First-principles data

| Compound | Space group | Case | Theory | Remark | Result |
|---|---|---|---|---|---|
| rhombohedral Ag₃WO₃F₃ | R3 | - | r²SCAN | - | elastic constant (C11) 103 GPa; elastic constant (C12) 80.8 GPa; elastic constant (C13) 44.5 GPa; elastic constant (C33) 52.3 GPa; elastic constant (C44) 6.7 GPa; elastic constant (C14) -2.0 GPa |
| rhombohedral Co₁₀Ge₃O₁₆ | R3̄m | - | r2SCAN+U | - | hole mass (in the ab plane) 6.2 m_e; hole mass (along c) 18 m_e |
| orthorhombic AgAlTeSe | I2₁2₁2₁ | holes | r2SCAN with spin–orbit coupling | - | Seebeck coefficient at 300 K (doping 1e+18 per cm³) 480 μV/K; Seebeck coefficient at 300 K (doping 1e+19 per cm³) 296 μV/K; Seebeck coefficient at 300 K (doping 1e+20 per cm³) 163 μV/K; Seebeck coefficient at 300 K (doping 1e+21 per cm³) 85 μV/K |
| Sb₀.₅₃Se₀.₄₇ glass | - | - | r2SCAN+rVV10 | a learned potential made the glass | harmonic heat capacity (100 K) 0.194 J/(g K); harmonic heat capacity (150 K) 0.219 J/(g K); harmonic heat capacity (200 K) 0.230 J/(g K); harmonic heat capacity (250 K) 0.235 J/(g K); harmonic heat capacity (300 K) 0.238 J/(g K); harmonic heat capacity (400 K) 0.241 J/(g K) |
| W2Se3S | P-6m2 | - | r2SCAN+rVV10 | - | highest mode slope 3.1 cm-1/GPa; highest mode Gruneisen parameter 0.29; least Gruneisen parameter of modes from 50 cm-1 0.19; bulk modulus 40 GPa |
| Ba2SnSbAs | P21/m | - | r2SCAN+rVV10 | - | energy above hull 58 meV/atom; cohesive energy 3.76 eV/atom; density 5.11 g/cm³; formation energy with spin-orbit coupling -1.003 eV/atom |
| tetragonal VFe₂Ni | P4/mmm | - | PBEsol | - | current weighted mean free path at 300 K 10 nm; currents spin polarisation towards the majority -4 % |
| cubic VMn₂Co | Fm3̄m | (110)-oriented surface, film 4.0 angstroms in thickness | LDA | doubtful | magnetic moment 1.3 μB per atom |